Calculations on Ti2V2W3 (R-3m) with r²SCAN yield a unscreened plasma energy of free electrons of 4.63 eV, a least unscreened plasma energy over polarisations of 4.53 eV, a lowest plasmon of 10.44 eV, a sunlight absorbed by an opaque piece of 39 %, a daylight through a 10 nm film of 23 % and a width of hyperbolic range of 0.00 eV.

With r²SCAN, we obtain for SrAu2Al3 (C2/m, monoclinic) a unscreened plasma energy of free electrons of 4.53 eV, a least unscreened plasma energy over polarisations of 3.25 eV, a lowest plasmon of 13.21 eV, a plasmonic quality −ε1/ε2 at 633 nm of 0.50, a sunlight absorbed by an opaque piece of 36 % and a daylight through a 10 nm film of 36 %.

With r²SCAN, we obtain for ScTiIr (Pnma, orthorhombic) a unscreened plasma energy of free electrons of 2.71 eV, a least unscreened plasma energy over polarisations of 2.19 eV, a lowest plasmon of 13.88 eV, a sunlight absorbed by an opaque piece of 50 %, a daylight through a 10 nm film of 30 % and a width of hyperbolic range of 0.00 eV.

With r²SCAN, we obtain for RhPd4Pt4 (I4/mmm) a unscreened plasma energy of free electrons of 6.31 eV, a least unscreened plasma energy over polarisations of 6.20 eV, a plasmonic quality −ε1/ε2 at 633 nm of 0.98, a sunlight absorbed by an opaque piece of 22 %, a daylight through a 10 nm film of 18 % and a width of hyperbolic range of 0.00 eV.

Calculations on ordered Hf0.5Zr0.5Zn (Fm-3m, cubic) with r²SCAN yield a unscreened plasma energy of free electrons of 2.27 eV, a lowest plasmon of 15.69 eV, a sunlight absorbed by an opaque piece of 44 %, a daylight through a 10 nm film of 17 % and a mean interband ε2 from 800 to 2500 nm of 32.

With r²SCAN, we obtain for Rh4In3Sn (I4/mmm) a unscreened plasma energy of free electrons of 5.59 eV, a least unscreened plasma energy over polarisations of 4.76 eV, a lowest plasmon of 15.98 eV, a sunlight absorbed by an opaque piece of 45 %, a daylight through a 10 nm film of 30 % and a width of hyperbolic range of 0.00 eV.

Calculations on Hf4GaP (I422, tetragonal) with r²SCAN yield a unscreened plasma energy of free electrons of 3.29 eV, a least unscreened plasma energy over polarisations of 2.71 eV, a lowest plasmon of 18.62 eV, a sunlight absorbed by an opaque piece of 48 %, a daylight through a 10 nm film of 28 % and a width of hyperbolic range of 0.00 eV.

With r²SCAN, we obtain for Mg8Ir2Pd (Immm) a unscreened plasma energy of free electrons of 5.09 eV, a least unscreened plasma energy over polarisations of 4.18 eV, a lowest plasmon of 12.51 eV, a plasmonic quality −ε1/ε2 at 633 nm of 0.55, a sunlight absorbed by an opaque piece of 33 % and a daylight through a 10 nm film of 30 %.

With r²SCAN, we obtain for SrPdCu (P-6m2, hexagonal) a unscreened plasma energy of free electrons of 4.96 eV, a least unscreened plasma energy over polarisations of 3.63 eV, a lowest plasmon of 7.15 eV, an interband onset of 0.57 eV, a sunlight absorbed by an opaque piece of 49 % and a daylight through a 10 nm film of 34 %.

With r²SCAN, we obtain for Sc4MgHf (P4/mmm, tetragonal) a unscreened plasma energy of free electrons of 2.22 eV, a least unscreened plasma energy over polarisations of 0.87 eV, a lowest plasmon of 13.38 eV, a plasmonic quality −ε1/ε2 at 633 nm of 0.29, a sunlight absorbed by an opaque piece of 41 % and a daylight through a 10 nm film of 33 %.

Calculations on LaYNi4In2 (Pmm2, orthorhombic) with r²SCAN yield a unscreened plasma energy of free electrons of 3.59 eV, a least unscreened plasma energy over polarisations of 3.20 eV, a lowest plasmon of 12.23 eV, a plasmonic quality −ε1/ε2 at 633 nm of 0.12, a sunlight absorbed by an opaque piece of 39 % and a daylight through a 10 nm film of 25 %.

Calculations on Ti2Pt9Ga (P4/mmm, tetragonal) with r²SCAN yield a unscreened plasma energy of free electrons of 2.89 eV, a sunlight absorbed by an opaque piece of 39 %, a daylight through a 10 nm film of 9 %, a width of hyperbolic range of 0.00 eV and a mean interband ε2 from 800 to 2500 nm of 37.